LaC2 [C2/c]
functional: DFT-PBEsol
mean distance between the lanthanum site and the 10 closest atoms: 2.805 Å